Simulation summary

Task: estimate the DFT (r2SCAN) result for the (100) surface of TlNiO3 [Pnma] (ending in 2 O over TlO).
Answer: WF 6.12 eV